Computed values

formula	symmetry	theory	result
hafnium zirconium titanium oxide (HfZrTi2O8)	P-42m, No. 111	WC	cell volume 124.1 Å³; number of atoms in the cell 12; volume per atom 10.34 Å³
hafnium carbide (Hf2C)	P-31m, No. 162	PET-OMat-S (machine-learned potential)	cell volume (Z = 3) 145.7 Å³; volume per atom 16.18 Å³
palladium copper arsenide (Pd4Cu3As)	I4/mmm, No. 139	r²SCAN	cell volume (16 atoms) 218.6 Å³
InGa2AlAs4	P-42m	PBEsol	cell volume 192.5 Å³; number of formula units Z 1
intermetallic VWMoRu	F-43m, No. 216	PBEsol	cell volume (16 atoms) 229.6 Å³
SrCaAgIO6	Pc, No. 7	HSE06	cell volume 278.4 Å³; number of atoms in the cell 20
Pt4AgCuIn2	P4/mmm	PET-OMat-S (machine-learned potential)	cell volume (Z = 1) 131.9 Å³
yttrium indium aluminum nitride (YInAlN3)	Imm2, No. 44	PET-OMat-S (machine-learned potential)	cell volume 146.1 Å³; number of atoms in the cell 12
SrNi2As2	I4/mmm	MACE-MPA-0 (machine-learned potential)	cell volume 179.5 Å³; number of atoms in the cell 10
intermetallic ScTi4In5	P4/mmm, No. 123	PBEsol	cell volume 189.7 Å³; number of atoms in the cell 10
chalcopyrite CuBS2	-	PET-MAD-S 1.6 (machine-learned potential)	cell volume 225.7 Å³; number of formula units Z 4
mercury zinc indium oxide (HgZn2In2O6)	R3m, No. 160	PBEsol	cell volume (hexagonal axes, Z = 3) 447.8 Å³
TiNbN2	I41/amd	PBEsol	cell volume (16 atoms) 158.8 Å³
BaPbCdO2Cl2	Cm	SevenNet-l3i5 (machine-learned potential)	cell volume 340.3 Å³; number of formula units Z 2; volume per atom 24.30 Å³
intermetallic Fe3Pd3Pt2Ni2	Pm, No. 6	EAM (force field)	cell volume 128.2 Å³; number of formula units Z 1
potassium magnesium manganese bromide (KMgMnBr6)	P-31c, No. 163	r2SCAN+U+rVV10	cell volume (18 atoms) 556.2 Å³; volume per atom 30.90 Å³